DFT results

Within r2SCAN meta-GGA, orthorhombic KPu2O7 in Cmmm is found to have a magnetic moment per atom of 0.30 μB/atom.

tetragonal Ag3Te2 (001) in P-42_1m (film 5.1 angstroms in thickness) was studied in r2SCAN meta-GGA, where its mean density of states in a window of roughly ±0.2 eV centred on EF equals 1.040 states/eV per atom.

rhombohedral Ca2NiTiO6 in R-3 was studied in r²SCAN+U, where its Ca RMS displacement per axis at 0 K equals 0.050 angstrom, its Ni RMS displacement per axis at 0 K equals 0.031 angstrom, its Ti RMS displacement per axis at 0 K equals 0.038 angstrom and its O RMS displacement per axis at 0 K equals 0.058 angstrom.

Within r²SCAN+rVV10, tetragonal Cs5HAt4 in I4 is found to have an atomic volume of 54.6 Å³ per atom.

Within r2SCAN meta-GGA, La2Rh5ZnB2 in P4/mbm is found to have a mean imaginary part of the interband dielectric function from 800 to 2500 nm of 31.

trigonal SrMn2Sb2 in P-3m1 was studied in r²SCAN+rVV10, where its stiffness matrix element C11 equals 85.0 GPa, its stiffness matrix element C12 equals 27.9 GPa, its stiffness matrix element C13 equals 27.3 GPa, its stiffness matrix element C33 equals 82.1 GPa, its stiffness matrix element C44 equals 29.4 GPa and its stiffness matrix element C14 equals 9.7 GPa.

Within r²SCAN+rVV10 with HSE06 band edges, a tetragonal SnO(001)/cubic AlP(110) heterostructure, coincidence cell 2 is found to have a band offset VBM(SnO) − VBM(AlP) of 1.05 eV and a band offset CBM(SnO) − CBM(AlP) of -0.977 eV.

monoclinic Hf2Mo4Ga3C3 in C2/c was studied in r2SCAN meta-GGA, where its ρλ figure of merit along the worst transport axis equals 40.4 ×10⁻¹⁶ Ω m².

Within r2SCAN meta-GGA, SbAsTe3 in C2/m is found to have a r²SCAN energy gap without spin-orbit interaction of 0.28 eV.

tetragonal Ba2Al in I4/mmm was studied in DFT (PBEsol), where its lowest optical phonon frequency at Γ (imaginary shown as negative) equals 67.60 cm⁻¹, its phonon-limited in-plane resistivity ρab at 300 K equals 30.28 μΩ cm, its c-axis resistivity due to electron-phonon scattering at 300 K equals 84.45 μΩ cm, its electron-phonon mass enhancement parameter λ equals 0.485 and its electronic MFP λe (T = 300 K) equals 6.263 nm.

Within r2SCAN meta-GGA, triclinic ordered Al0.5Ga0.5NbO4 in P-1 is found to have an atomic volume of 10.3 Å³ per atom.

Within r2SCAN meta-GGA, the 119Sn Mössbauer parameters of orthorhombic Mg3InSn2 in Cmmm is found to have a Sn IS vs. CaSnO3 or SnO2 of 2.41 mm/s, a quadrupole splitting ΔEQ of Sn of 0.92 mm/s, an electric field gradient Vzz at Sn of -11.1 ×10²¹ V/m² and a tin electric field gradient (EFG) asymmetry parameter of 0.02.

orthorhombic KLaMgS3 in Pnma was studied in r²SCAN+rVV10, where its atomic volume equals 25.0 Å³ per atom.

orthorhombic lutetium orthoaluminate (001) (film 10.2 angstroms in thickness) was studied in HSE06 hybrid DFT, where its valence band maximum below the vacuum level equals 7.20 eV.

P-type conduction in monoclinic ordered MgSnAs0.5P1.5 in C2 was studied in r²SCAN + spin-orbit coupling, where its highest power factor normalised by the relaxation time at 300 K with a Seebeck coefficient of magnitude no less than 100 microvolts per K equals 13 ×10¹⁰ W/(m K² s).

Within r²SCAN+U, rhombohedral Sr3ScCrO6 in R-3c (300 K) is found to have a v_median of heat carriers along the axis of smallest κ of 2.5 km/s and a median phonon lifetime (heat-carrying modes, minimum-κ direction) of 8.2 ps.

orthorhombic BaCu4Ge2 in Cmmm was studied in r2SCAN meta-GGA, where its ρλ figure of merit along the worst transport axis equals 17.0 ×10⁻¹⁶ Ω m².

Within HSE06 hybrid DFT, tetragonal Ir2PtNi in I-4m2 (+0.75% isotropic strain within the (001) plane) (remark: without LO-TO splitting) is found to have a top zone-centre optical mode of 236 cm⁻¹.

Within HSE06 hybrid DFT, trigonal CsNaHfF6 in P-31c is found to have a calculated minimum direct band gap of 8.96 eV, a calculated energy gap including spin-orbit interaction of 8.93 eV and a calculated Eg^dir (with SOC) of 8.93 eV.

Within HSE06 + spin-orbit coupling, holes in YBiO4 in P2/c is found to have a Seebeck coefficient S at T = 600 K and doping concentration 1e+18 cm⁻³ of 760 uV/K, a Seebeck coefficient S at T = 600 K and doping concentration 1e+19 cm⁻³ of 562 uV/K, a Seebeck coefficient S at T = 600 K and doping concentration 1e+20 cm⁻³ of 365 uV/K and a Seebeck coefficient S at T = 600 K and doping concentration 1e+21 cm⁻³ of 180 uV/K.

a tetragonal CaHI(001)/cubic SrN2O6(100) heterostructure was studied in r²SCAN+rVV10 with HSE06 band edges, where its band offset VBM(CaHI) − VBM(SrN2O6) equals 3.12 eV and its band offset CBM(CaHI) − CBM(SrN2O6) equals 1.25 eV.

Within r2SCAN meta-GGA, hexagonal TbNb6Sn6 in P6/mmm is found to have a bulk elastic modulus of 126 GPa.

The 193Ir Mössbauer parameters of cubic ScIrPtZn in F-43m was studied in r2SCAN meta-GGA, where its isomer shift at Ir nuclei with respect to a metallic Ir absorber equals -0.20 mm/s and its quadrupole splitting ΔEQ of Ir equals 0.00 mm/s.

Within r2SCAN meta-GGA, the dilute limit of Mg doping in monoclinic MgHf15Si16 in Cm is found to have a solution energy E_sol of the solute of 0.65 eV, an E_sol(dopant) at the solubility limit of 0.96 eV, a solute misfit volume ΔV of 1.3 Å³ and a solute-vacancy binding energy of 0.18 eV.

Sr2RhZn3Ga4 in P-4m2 was studied in r2SCAN meta-GGA, where its bare Drude plasma energy equals 5.03 eV, its minimum unscreened plasma energy over polarizations equals 3.16 eV, its ħω of the lowest plasmon equals 12.32 eV, its plasmonic quality factor −ε1/ε2 at 633 nm equals 1.0, its solar absorptance at zero transmittance equals 33 % and its visible light transmittance of a 10 nm film equals 35 %.

Within r2SCAN meta-GGA, Hg2SiO4 in Pbcn is found to have an ε_inf of 3.79.

tetragonal HgSnPo in P4/nmm was studied in r²SCAN+rVV10, where its enthalpy of formation equals -0.06 eV per atom.

Within r2SCAN meta-GGA, Ca7Ag24BeF48 in Cm is found to have a ρ of 5.08 g/cm^3, an energy above the lowest-energy combination of other phases of 69 meV atom⁻¹ and an energy of cohesion of 3.67 eV per atom.

Within r²SCAN+U, triclinic FeW3(PO4)6 in P1 is found to have an enthalpy of formation of -2.31 eV per atom.

monoclinic CaHgI4 in P2/m was studied in r²SCAN+rVV10 shifted to the HSE06 gap, where its static refractive index n(0) equals 2.25, its ε_inf equals 5.08, its real part of the complex refractive index at 589 nm equals 2.47, its double refraction at long wavelengths equals 0.044, its birefringence at a wavelength of 589 nm equals 0.034 and its direct absorption onset at α = 1 μm⁻¹ equals 2.40 eV.

Within r²SCAN+rVV10, orthorhombic CH3Cl in Cmc2_1 is found to have a density-of-states mass of conduction electrons of 1.5 m_0, an effective conduction band density of states (300 K) of 4.6e+19 per cm³, an energy separation between the two lowest conduction bands of 0.91 eV, a mh of 3.0 m_0, a hole density-of-states effective mass of 8.4 m_0 and a 300 K effective density of valence-band states NV of 6.1e+20 per cm³.

Within r2SCAN meta-GGA, Sr3H5Br in Cmcm is found to have a calculated electronic band gap of 2.92 eV.